Simulation summary

Q: What does r2SCAN+rVV10 give for ordered HfS$_{1.2}$Se$_{0.8}$ (space group C2/m)?
A: The volume of the conventional unit cell (30 atoms) is 708.9 Å³ and the volume per atom is 23.63 Å³.

Task: estimate the MACE-MPA-0 (machine-learned potential) result for Nb6CuP2 (space group P-62m).
Answer: volume of the conventional unit cell 142.3 Å³ and number of formula units Z 1

Q: What does DFT-PBEsol give for Ca$_{2}$SnO$_{4}$ (space group Pbam)?
A: The volume of the conventional unit cell (14 atoms) is 181.1 Å³.

Q: What does DFT-PBE give for PdAuSb$_{8}$ (space group C222)?
A: The volume of the conventional unit cell (20 atoms) is 531.7 Å³.

Task: estimate the DFT (LDA) result for Zr3Au (space group P4/mmm).
Answer: volume of the conventional unit cell 81.16 Å³ and number of atoms in the cell 4

Task: estimate the PET-OMAD-S+D3(BJ) (machine-learned potential) result for MoCrO$_{6}$ (space group Pm).
Answer: volume of the conventional unit cell 113.2 Å³, number of formula units Z 1 and volume per atom 14.15 Å³

Task: estimate the optB88-vdW result for La3AlS (space group Pm-3m).
Answer: volume of the conventional unit cell (5 atoms) 164.2 Å³

Q: What does DFT-PBEsol give for BaCaTe2 (space group R-3m)?
A: The volume of the conventional unit cell (hexagonal axes, 12 atoms) is 435.4 Å³ and the volume per atom is 36.28 Å³.

Q: What does DFT-PBEsol give for Ti$_{2}$WAl (space group Fm-3m)?
A: The volume of the conventional unit cell is 249.4 Å³, the number of formula units Z is 4 and the volume per atom is 15.59 Å³.

Q: What does DFT-r2SCAN give for NiP$_{2}$Se$_{7}$ (space group C2)?
A: The volume of the conventional unit cell (Z = 2) is 558.4 Å³.

Q: What does SevenNet-0 (machine-learned potential) give for TaNb$_{2}$C$_{3}$ (space group Immm)?
A: The volume of the conventional unit cell is 136.5 Å³ and the number of formula units Z is 2.

Q: What does r2SCAN+rVV10 give for Y3SbAs2 (space group Immm)?
A: The volume of the conventional unit cell is 313.7 Å³ and the number of atoms in the cell is 12.